Simulation summary

pyrite-type TiO2
functional: MVS
strong-absorption edge at α = 10 × 10⁴ cm⁻¹: 2.592 eV
power reflection coefficient at 589 nm: 28.91 %
refractive index at 589 nm: 3.326
extinction coefficient k at 589 nm: 0.002
refractive index at 193 nm: 2.611
extinction coefficient k at 193 nm: 1.502
experiment: TiO2 (anatase, I41/amd): refractive index 2.55 (in air)

Ca2SnO4 in Fddd, on the lattice of Sr2SnO4
functional: r2SCAN
strong-absorption edge at α = 10 × 10⁴ cm⁻¹: 3.761 eV
power reflection coefficient at 589 nm: 9.969 %
refractive index at 589 nm: 1.923
extinction coefficient k at 589 nm: 0.000
refractive index at 193 nm: 2.108
extinction coefficient k at 193 nm: 0.584

InAl2As3 in Cm, Imm2 order
functional: HSE06
strong-absorption edge at α = 10 × 10⁴ cm⁻¹: 3.041 eV
power reflection coefficient at 589 nm: 28.39 %
refractive index at 589 nm: 3.280
extinction coefficient k at 589 nm: 0.027
refractive index at 193 nm: 1.851
extinction coefficient k at 193 nm: 2.801

GeS2 in P42/nmc
functional: HSE06+D3(BJ)
strong-absorption edge at α = 10 × 10⁴ cm⁻¹: 4.387 eV
power reflection coefficient at 589 nm: 18.57 %
refractive index at 589 nm: 2.515
extinction coefficient k at 589 nm: 0.000
refractive index at 193 nm: 3.133
extinction coefficient k at 193 nm: 2.134
experiment: GeS2 (amorphous): refractive index 2.2 (at 589 nm)

argyrodite Li6PO5Cl
functional: rSCAN
strong-absorption edge at α = 10 × 10⁴ cm⁻¹: 7.404 eV
power reflection coefficient at 589 nm: 5.939 %
refractive index at 589 nm: 1.645
extinction coefficient k at 589 nm: 0.000
refractive index at 193 nm: 1.964
extinction coefficient k at 193 nm: 0.053

TlAlPo2 in I4/mcm, +3% biaxial strain in the (001) plane
functional: HSE06
strong-absorption edge at α = 10 × 10⁴ cm⁻¹: 1.931 eV
power reflection coefficient at 589 nm: 36.38 %
refractive index at 589 nm: 3.916
extinction coefficient k at 589 nm: 0.675
refractive index at 193 nm: 1.451
extinction coefficient k at 193 nm: 2.221

YInTa2O8 in P2
functional: PBEsol
strong-absorption edge at α = 10 × 10⁴ cm⁻¹: 4.232 eV
power reflection coefficient at 589 nm: 16.01 %
refractive index at 589 nm: 2.334
extinction coefficient k at 589 nm: 0.000
refractive index at 193 nm: 2.002
extinction coefficient k at 193 nm: 1.449